First-principles data

We ran r²SCAN+rVV10 on Cmce Ga(001) on top of Cmcm CaSO4(001) and found that its closest atomic contact across the interface is 2.44 Å and its interface dipole (ID) is 0.30 eV.
When In4Ca (space group Imma, orthorhombic) is calculated with r2SCAN, the absorptive part of the interband relative permittivity at 0.5 eV is 159, the absorptive part of the interband relative permittivity at 0.75 eV is 88, the absorptive part of the interband relative permittivity at 1 eV is 57, the absorptive part of the interband relative permittivity at 1.25 eV is 47, the absorptive part of the interband relative permittivity at 1.5 eV is 31 and the absorptive part of the interband relative permittivity at 2 eV is 16.